Computed values

| Crystal | Symmetry | System | Functional | Remark | Result | expt. |
|---|---|---|---|---|---|---|
| OsF5 | P21/c | - | r2SCAN+rVV10 | - | energy above the hull (EAH) 0.0 meV atom⁻¹; energy of cohesion 4.12 eV/atom; ρ<sub>calc</sub> 6.09 g/cm^3; formation energy per atom including spin-orbit coupling -1.948 eV/atom | - |
| GaNbO<sub>4</sub> | Pnc2, #30 | - | r2SCAN | signs depend on the cell's orientation | piezoelectric tensor component e<sub>15</sub> -1.48 C/m²; piezoelectric tensor component e<sub>24</sub> 1.59 C/m²; piezoelectric tensor component e<sub>31</sub> 0.21 C/m²; piezoelectric tensor component e<sub>32</sub> 0.37 C/m²; piezoelectric tensor component e<sub>33</sub> -0.21 C/m² | - |
| PtTeSe/zirconium diselenide van der Waals heterostructure | - | - | HSE06 with r2SCAN's spin-orbit shift | - | calculated band gap E<sub>g</sub> of ZrSe<sub>2</sub> 1.075 eV; calculated band gap E<sub>g</sub> of PtTeSe 1.131 eV | - |
| MnAuF<sub>3</sub> | P1, #1 | - | r2SCAN+U | - | E<sub>f</sub> -2.18 eV/atom | - |
| Co(IO<sub>3</sub>)<sub>2</sub> | P2<sub>1</sub>, #4 | - | r2SCAN | - | average spin moment m<sub>s</sub> per Co site including the moments it induces 3 μB | - |
| Nb2MoRu | Fm-3m | Pb substituting for Mo, 1 in 8 | HSE06 | doubtful: it includes the strain energy of another functional's geometry | substitutional energy 3.09 eV | - |
| La8Cu2Au | C2/m | - | r2SCAN | - | N(E<sub>F</sub>) 0.79 per eV per atom | - |
| ScZrTaO6 | P42nm | - | r2SCAN | - | B/G 2.11; compressional wave velocity 7.47 km s⁻¹; transverse wave speed c<sub>T</sub> 4.03 km s⁻¹; v<sub>m</sub> 4.50 km s⁻¹; θ<sub>Debye</sub> 582 K; minimum lattice thermal conductivity κ<sub>min</sub> 1.6 W/m-K | - |
| Nb<sub>5</sub>VRu<sub>6</sub> | Immm, #71 | - | r2SCAN | metallic, and in good metals electrons carry most of the heat | B/G 2.85; compressional wave velocity 6.02 km s⁻¹; transverse wave speed c<sub>T</sub> 2.94 km s⁻¹; v<sub>m</sub> 3.31 km s⁻¹; θ<sub>Debye</sub> 396 K; minimum lattice thermal conductivity κ<sub>min</sub> 1.1 W/m-K | - |
| Na<sub>3</sub>CuAgAuC<sub>6</sub> | Cm, #8 | - | B3LYP | - | calculated electronic band gap 2.71 eV | - |
| Fe<sub>3</sub>Sb<sub>2</sub> | C2/m, #12 | - | r2SCAN+rVV10 | the magnetic order is undecided | saturation magnetization 0.97 T; absolute value of the spin polarization at E<sub>F</sub> 44 %; magnetic energy difference ΔE = E<sub>other</sub> − E<sub>FM</sub> (lowest-energy other order) 0.0 meV per magnetic atom | - |
| YbPdGa2 | Cmcm | - | r2SCAN | - | reflectance dip wavelength 470 nm; R at the reflectance dip 49 % | - |
| Tutton salt K<sub>2</sub>Mg(SeO<sub>4</sub>)<sub>2</sub>·6H<sub>2</sub>O | - | - | r2SCAN | - | energy above the hull (EAH) 0.0 meV atom⁻¹; energy of cohesion 3.74 eV/atom; ρ<sub>calc</sub> 2.40 g/cm^3 | density = 2.3645 g/cm³ (293 K) |
| Ir<sub>2</sub>Zn<sub>2</sub>B | Cmcm, #63 | (021) slab, top layer Zn, then Zn and Zn | r2SCAN | - | work function φ 4.24 eV | - |
| Be<sub>2</sub>SnSiP<sub>4</sub> | I-4, #82 | holes | r2SCAN + SOC | - | thermoelectric power (TEP) at 300 K with doping of 1e+18 per cubic centimetre 458 μV K⁻¹; thermoelectric power (TEP) at 300 K with doping of 1e+19 per cubic centimetre 269 μV K⁻¹; thermoelectric power (TEP) at 300 K with doping of 1e+20 per cubic centimetre 114 μV K⁻¹; thermoelectric power (TEP) at 300 K with doping of 1e+21 per cubic centimetre 45 μV K⁻¹ | - |
| hcp Ag | P6<sub>3</sub>/mmc, #194 | [0001]–[11-20] shear strain: +6.75% | PBEsol | - | DOS near E<sub>F</sub> (about ±0.2 eV) 0.282 states/eV per atom; Fermi-surface average of v<sub>F</sub> 13.03 10⁵ m/s; elastic strain energy 5.910 meV atom⁻¹; shear stress 1.770 GPa | - |